When orthorhombic BaPt5Au7 intermetallic (Imm2) is calculated with DFT-r2SCAN, the zz component of the Ba electric-field-gradient tensor in its principal axis system is 1.98 ×10²¹ V/m², the Ba-site field-gradient asymmetry parameter is 0.07, the modulus of the barium nuclear quadrupole coupling e²Qq/h is 11.3 MHz and the highest pure quadrupole resonance frequency of barium is 5.65 MHz.
We ran r2SCAN+U+rVV10 on RbNa2MnBr6 (P1) and found that its zz component of the Rb electric-field-gradient tensor in its principal axis system is -1.79 ×10²¹ V/m², its Rb-site field-gradient asymmetry parameter is 0.55, its modulus of the rubidium nuclear quadrupole coupling e²Qq/h is 5.77 MHz, its highest pure quadrupole resonance frequency of rubidium is 3.03 MHz, its zz component of the Mn electric-field-gradient tensor in its principal axis system is -1.98 ×10²¹ V/m² and its Mn-site field-gradient asymmetry parameter is 0.95.
We ran r2SCAN+rVV10 on trigonal NaTlTeBr6 (P-31c) and found that its zz component of the Na electric-field-gradient tensor in its principal axis system is 0.166 ×10²¹ V/m², its Na-site field-gradient asymmetry parameter is 0.00, its modulus of the sodium nuclear quadrupole coupling e²Qq/h is 0.417 MHz, its highest pure quadrupole resonance frequency of sodium is 0.209 MHz, its zz component of the Tl electric-field-gradient tensor in its principal axis system is 0.10 ×10²¹ V/m² and its Tl-site field-gradient asymmetry parameter is 0.00.
When orthorhombic PbUO2(SeO3)2 (Pmc21) is calculated with DFT-r2SCAN, the zz component of the U electric-field-gradient tensor in its principal axis system is 80.3 ×10²¹ V/m² and the U-site field-gradient asymmetry parameter is 0.28.
We ran r2SCAN+U on tetragonal cesium vanadium oxide (Cs2V4O9) (I-42d) and found that its zz component of the Cs electric-field-gradient tensor in its principal axis system is 1.96 ×10²¹ V/m², its Cs-site field-gradient asymmetry parameter is 0.74, its modulus of the cesium nuclear quadrupole coupling e²Qq/h is 0.162 MHz, its highest pure quadrupole resonance frequency of cesium is 0.033 MHz, its zz component of the V electric-field-gradient tensor in its principal axis system is 7.25 ×10²¹ V/m² and its V-site field-gradient asymmetry parameter is 0.12.
When tetragonal K2MnBr4Cl2 (I4/mmm) is calculated with r2SCAN+U+rVV10, the zz component of the K electric-field-gradient tensor in its principal axis system is -0.178 ×10²¹ V/m², the K-site field-gradient asymmetry parameter is 0.00, the modulus of the potassium nuclear quadrupole coupling e²Qq/h is 0.259 MHz, the highest pure quadrupole resonance frequency of potassium is 0.130 MHz, the zz component of the Mn electric-field-gradient tensor in its principal axis system is -1.46 ×10²¹ V/m² and the Mn-site field-gradient asymmetry parameter is 0.01.
When monoclinic Lu(NO3)(OH)2 (P21) is calculated with r2SCAN+rVV10, the zz component of the Lu electric-field-gradient tensor in its principal axis system is -9.39 ×10²¹ V/m², the Lu-site field-gradient asymmetry parameter is 0.80, the modulus of the lutetium nuclear quadrupole coupling e²Qq/h is 792 MHz, the highest pure quadrupole resonance frequency of lutetium is 158 MHz, the zz component of the N electric-field-gradient tensor in its principal axis system is -0.96 ×10²¹ V/m² and the N-site field-gradient asymmetry parameter is 0.77.
We ran r2SCAN+rVV10 on orthorhombic Si2Se (Cmcm) and found that its zz component of the Se electric-field-gradient tensor in its principal axis system is -40.2 ×10²¹ V/m² and its Se-site field-gradient asymmetry parameter is 0.44.
We ran DFT-r2SCAN on La2Pt3AuSb4 (P-4m2) and found that its zz component of the La electric-field-gradient tensor in its principal axis system is 1.59 ×10²¹ V/m², its La-site field-gradient asymmetry parameter is 0.18, its modulus of the lanthanum nuclear quadrupole coupling e²Qq/h is 7.91 MHz and its highest pure quadrupole resonance frequency of lanthanum is 1.69 MHz.
We ran DFT-r2SCAN on Ag2GeS3 (Cc) and found that its zz component of the Ge electric-field-gradient tensor in its principal axis system is -9.25 ×10²¹ V/m², its Ge-site field-gradient asymmetry parameter is 0.64, its modulus of the germanium nuclear quadrupole coupling e²Qq/h is 43.8 MHz and its highest pure quadrupole resonance frequency of germanium is 7.06 MHz.
When Ba2Ni3Si5 (Ibam) is calculated with DFT-r2SCAN, the zz component of the Ba electric-field-gradient tensor in its principal axis system is -8.83 ×10²¹ V/m², the Ba-site field-gradient asymmetry parameter is 0.83, the modulus of the barium nuclear quadrupole coupling e²Qq/h is 50.4 MHz and the highest pure quadrupole resonance frequency of barium is 28.0 MHz.
We ran DFT-r2SCAN on tetragonal yttrium iron iridium germanide (YFeIrGe2) (I-4m2) and found that its zz component of the Y electric-field-gradient tensor in its principal axis system is -3.16 ×10²¹ V/m², its Y-site field-gradient asymmetry parameter is 0.69, its zz component of the Fe electric-field-gradient tensor in its principal axis system is -1.15 ×10²¹ V/m², its zz component of the Ge electric-field-gradient tensor in its principal axis system is 6.14 ×10²¹ V/m² and its Ge-site field-gradient asymmetry parameter is 0.35.
We ran r2SCAN+rVV10 on triclinic C12H12Cl4CuN2 (P-1) and found that its zz component of the N electric-field-gradient tensor in its principal axis system is 1.93 ×10²¹ V/m², its N-site field-gradient asymmetry parameter is 0.22, its modulus of the nitrogen nuclear quadrupole coupling e²Qq/h is 0.955 MHz, its highest pure quadrupole resonance frequency of nitrogen is 0.769 MHz, its zz component of the Cu electric-field-gradient tensor in its principal axis system is -7.48 ×10²¹ V/m² and its Cu-site field-gradient asymmetry parameter is 0.04.
When monoclinic Na2CeSb2S6 (C2/m) is calculated with r2SCAN+rVV10, the zz component of the Na electric-field-gradient tensor in its principal axis system is 0.27 ×10²¹ V/m², the Na-site field-gradient asymmetry parameter is 0.36, the modulus of the sodium nuclear quadrupole coupling e²Qq/h is 0.690 MHz, the highest pure quadrupole resonance frequency of sodium is 0.352 MHz, the zz component of the Sb electric-field-gradient tensor in its principal axis system is 4.07 ×10²¹ V/m² and the Sb-site field-gradient asymmetry parameter is 0.19.
We ran DFT-r2SCAN on Y2ScAgC (P4/mmm) and found that its zz component of the Y electric-field-gradient tensor in its principal axis system is -21.0 ×10²¹ V/m², its Y-site field-gradient asymmetry parameter is 0.10, its zz component of the Sc electric-field-gradient tensor in its principal axis system is -14.6 ×10²¹ V/m², its Sc-site field-gradient asymmetry parameter is 0.00, its modulus of the scandium nuclear quadrupole coupling e²Qq/h is 77.8 MHz and its highest pure quadrupole resonance frequency of scandium is 16.7 MHz.
We ran r2SCAN+rVV10 on orthorhombic francium silver copper chloride (FrAgCu2Cl4) (I222) and found that its zz component of the Fr electric-field-gradient tensor in its principal axis system is 15.5 ×10²¹ V/m², its Fr-site field-gradient asymmetry parameter is 0.09, its zz component of the Ag electric-field-gradient tensor in its principal axis system is 1.35 ×10²¹ V/m², its Ag-site field-gradient asymmetry parameter is 0.52, its zz component of the Cu electric-field-gradient tensor in its principal axis system is -8.12 ×10²¹ V/m² and its Cu-site field-gradient asymmetry parameter is 0.07.
When orthorhombic Ca3Ni2Ga2 intermetallic (Pbcm) is calculated with DFT-r2SCAN, the zz component of the Ni electric-field-gradient tensor in its principal axis system is -3.47 ×10²¹ V/m², the Ni-site field-gradient asymmetry parameter is 0.50, the modulus of the nickel nuclear quadrupole coupling e²Qq/h is 13.6 MHz and the highest pure quadrupole resonance frequency of nickel is 7.07 MHz.
When orthorhombic Y2Mg2Cu intermetallic (Ibam) is calculated with DFT-r2SCAN, the zz component of the Cu electric-field-gradient tensor in its principal axis system is 2.75 ×10²¹ V/m², the Cu-site field-gradient asymmetry parameter is 0.31, the modulus of the copper nuclear quadrupole coupling e²Qq/h is 14.6 MHz and the highest pure quadrupole resonance frequency of copper is 7.43 MHz.
We ran DFT-r2SCAN on orthorhombic LaB2O4F (Pbca) and found that its zz component of the La electric-field-gradient tensor in its principal axis system is 11.0 ×10²¹ V/m², its La-site field-gradient asymmetry parameter is 0.51, its modulus of the lanthanum nuclear quadrupole coupling e²Qq/h is 54.9 MHz, its highest pure quadrupole resonance frequency of lanthanum is 11.4 MHz, its zz component of the F electric-field-gradient tensor in its principal axis system is -2.08 ×10²¹ V/m² and its F-site field-gradient asymmetry parameter is 0.38.
We ran DFT-r2SCAN on LaRh2Al2 (I4/mmm) and found that its zz component of the La electric-field-gradient tensor in its principal axis system is 0.64 ×10²¹ V/m², its La-site field-gradient asymmetry parameter is 0.00, its modulus of the lanthanum nuclear quadrupole coupling e²Qq/h is 3.17 MHz and its highest pure quadrupole resonance frequency of lanthanum is 0.678 MHz.
We ran DFT-r2SCAN on tetragonal SrHfZrIr2 intermetallic (I-4m2) and found that its zz component of the Sr electric-field-gradient tensor in its principal axis system is 3.80 ×10²¹ V/m², its Sr-site field-gradient asymmetry parameter is 0.00, its modulus of the strontium nuclear quadrupole coupling e²Qq/h is 28.1 MHz, its highest pure quadrupole resonance frequency of strontium is 4.68 MHz and its Hf-site field-gradient asymmetry parameter is 0.00.
When Ba4PdCu3 (Pmm2) is calculated with DFT-r2SCAN, the zz component of the Pd electric-field-gradient tensor in its principal axis system is 6.89 ×10²¹ V/m², the Pd-site field-gradient asymmetry parameter is 0.61, the modulus of the palladium nuclear quadrupole coupling e²Qq/h is 110 MHz and the highest pure quadrupole resonance frequency of palladium is 31.1 MHz.
When trigonal Mg2IrGa6 intermetallic (P-3m1) is calculated with DFT-r2SCAN, the zz component of the Mg electric-field-gradient tensor in its principal axis system is 1.30 ×10²¹ V/m², the Mg-site field-gradient asymmetry parameter is 0.00, the modulus of the magnesium nuclear quadrupole coupling e²Qq/h is 6.26 MHz, the highest pure quadrupole resonance frequency of magnesium is 1.88 MHz, the zz component of the Ga electric-field-gradient tensor in its principal axis system is -5.74 ×10²¹ V/m² and the Ga-site field-gradient asymmetry parameter is 0.63.
We ran r2SCAN+rVV10 on monoclinic Cs6Au3H2Cl (C2/m) and found that its zz component of the H electric-field-gradient tensor in its principal axis system is -0.014 ×10²¹ V/m², its H-site field-gradient asymmetry parameter is 0.68, its modulus of the hydrogen nuclear quadrupole coupling e²Qq/h is 0.0010 MHz, its highest pure quadrupole resonance frequency of hydrogen is 0.0009 MHz, its zz component of the Cl electric-field-gradient tensor in its principal axis system is 0.42 ×10²¹ V/m² and its Cl-site field-gradient asymmetry parameter is 0.70.